DFT results

With r²SCAN, we obtain for MoWVTa in F-43m a distance to the convex hull of 91 meV atom⁻¹, an energy of cohesion of 6.62 eV atom⁻¹, a N(EF) of 0.84 per eV per atom, a bare electronic specific heat coefficient γ of 7.92 mJ/(mol K²), a ρ of 13.59 g/cm^3 and an energy of formation including the spin-orbit interaction of -0.062 eV atom⁻¹.
With r²SCAN, we obtain for Rh3Ni2W in Cmmm a distance to the convex hull of 68 meV atom⁻¹, an energy of cohesion of 5.72 eV atom⁻¹, a N(EF) of 0.78 per eV per atom, a bare electronic specific heat coefficient γ of 10.98 mJ/(mol K²), a ρ of 12.93 g/cm^3 and an energy of formation including the spin-orbit interaction of -0.113 eV atom⁻¹.